Fe5O7(201) surface (C2/m, monoclinic), terminated by a half layer of O over FeO | r2SCAN | surface formation energy: 1.42 J m⁻²
AlInMgTe4(102) surface (I-4, tetragonal) | r2SCAN+rVV10 | surface formation energy: 0.54 J m⁻²